Computed values

When BiLiK2 (space group P6_3/mmc, no. 194) (temperature: 600) is calculated with PET-OMat, anharmonic (SCPH), on a structure that the potential relaxed and DFT didn't, the S_vib (600 K, SCPH, MLIP) is 249.6 J/(mol K), the minimum T with no imaginary phonon modes (SCPH + MLIP) is 0.0 K and the MLIP-based SCPH anharmonicity σ at T = 600 K excluding zero-point fluctuations is 0.47.